Simulation summary

tetragonal BaAgAuSn2 [I-4m2] by r²SCAN → field gradient Vzz (Ba) 0.40 ×10²¹ V/m², field gradient's asymmetry (Ba) 0.00, quadrupole coupling size (Ba) 2.26 MHz, highest NQR line (Ba) 1.13 MHz, field gradient Vzz (Ag) -1.95 ×10²¹ V/m², field gradient's asymmetry (Ag) 0.00
monoclinic TlCuScS3 [P2_1/m] by r²SCAN → field gradient Vzz (Sc) 0.82 ×10²¹ V/m², field gradient's asymmetry (Sc) 0.60, quadrupole coupling size (Sc) 4.35 MHz, highest NQR line (Sc) 0.897 MHz
RaGdAuSe3 [Cmcm] by r2SCAN+rVV10 → field gradient Vzz (Ra) -4.28 ×10²¹ V/m², field gradient's asymmetry (Ra) 0.98, field gradient Vzz (Gd) 5.53 ×10²¹ V/m², field gradient's asymmetry (Gd) 0.55, quadrupole coupling size (Gd) 170 MHz, highest NQR line (Gd) 89.1 MHz
C12H14Br2N2O4Zn [P-1] by r2SCAN+rVV10 → field gradient Vzz (Zn) 1.96 ×10²¹ V/m², field gradient's asymmetry (Zn) 0.84, quadrupole coupling size (Zn) 5.80 MHz, highest NQR line (Zn) 1.57 MHz
rhombohedral KTlGa2Cl8 [R-3] by r2SCAN+rVV10 → field gradient Vzz (K) 0.11 ×10²¹ V/m², field gradient's asymmetry (K) 0.00, quadrupole coupling size (K) 0.160 MHz, highest NQR line (K) 0.080 MHz, field gradient Vzz (Tl) -6.57 ×10²¹ V/m², field gradient's asymmetry (Tl) 0.00
orthorhombic Ti5PdZn4 [Pmmm] by r²SCAN → field gradient Vzz (Pd) 1.65 ×10²¹ V/m², field gradient's asymmetry (Pd) 0.33, quadrupole coupling size (Pd) 26.3 MHz, highest NQR line (Pd) 7.73 MHz
tetragonal Fe(BC4N4)2·2H2O [I-42d] by r2SCAN+rVV10 → field gradient Vzz (Fe) 15.5 ×10²¹ V/m², field gradient's asymmetry (Fe) 0.00, field gradient Vzz (B) 0.114 ×10²¹ V/m², field gradient's asymmetry (B) 0.66, quadrupole coupling size (B) 0.112 MHz, highest NQR line (B) 0.060 MHz
Rb4TeSe [P4/mmm] by r2SCAN+rVV10 → field gradient Vzz (Se) -1.12 ×10²¹ V/m², field gradient's asymmetry (Se) 0.00
monoclinic C6H7ClN4O2 [C2/c] by r2SCAN+rVV10 → field gradient Vzz (Cl) 36.2 ×10²¹ V/m², field gradient's asymmetry (Cl) 0.32, quadrupole coupling size (Cl) 71.5 MHz, highest NQR line (Cl) 36.4 MHz
NiAs-type MgSe by r²SCAN → field gradient Vzz (Mg) -0.22 ×10²¹ V/m², field gradient's asymmetry (Mg) 0.00, quadrupole coupling size (Mg) 1.08 MHz, highest NQR line (Mg) 0.325 MHz, field gradient Vzz (Se) 0.97 ×10²¹ V/m², field gradient's asymmetry (Se) 0.00
monoclinic C26H28Cl2N4O2RuS2 [C2] by r2SCAN+rVV10 → field gradient Vzz (Ru) -6.12 ×10²¹ V/m², field gradient's asymmetry (Ru) 0.19, quadrupole coupling size (Ru) 68.1 MHz, highest NQR line (Ru) 20.3 MHz, field gradient Vzz (O) 15.3 ×10²¹ V/m², field gradient's asymmetry (O) 0.17
Pu6VO12 [P-1] by r2SCAN+U → field gradient Vzz (V) -6.48 ×10²¹ V/m², field gradient's asymmetry (V) 0.72, quadrupole coupling size (V) 8.15 MHz, highest NQR line (V) 1.65 MHz
MgPd2Al3 [P6/mmm] by r²SCAN → field gradient Vzz (Pd) 3.82 ×10²¹ V/m², field gradient's asymmetry (Pd) 0.69, quadrupole coupling size (Pd) 60.9 MHz, highest NQR line (Pd) 17.0 MHz
hexagonal SrIr3Si2 [P6/mmm] by r²SCAN → field gradient Vzz (Sr) 5.17 ×10²¹ V/m², field gradient's asymmetry (Sr) 0.00, quadrupole coupling size (Sr) 38.1 MHz, highest NQR line (Sr) 6.35 MHz, field gradient Vzz (Si) -2.72 ×10²¹ V/m², field gradient's asymmetry (Si) 0.00
tetragonal ScZrRhZn [P4mm] by r²SCAN → field gradient Vzz (Sc) -0.54 ×10²¹ V/m², field gradient's asymmetry (Sc) 0.00, quadrupole coupling size (Sc) 2.89 MHz, highest NQR line (Sc) 0.619 MHz, field gradient Vzz (Zr) 1.12 ×10²¹ V/m², field gradient's asymmetry (Zr) 0.00
monoclinic LiMnF4 [P2_1/c] by r2SCAN+U → field gradient Vzz (Li) 0.03 ×10²¹ V/m², field gradient's asymmetry (Li) 0.64, quadrupole coupling size (Li) 0.029 MHz, highest NQR line (Li) 0.015 MHz, field gradient Vzz (Mn) -3.03 ×10²¹ V/m², field gradient's asymmetry (Mn) 0.12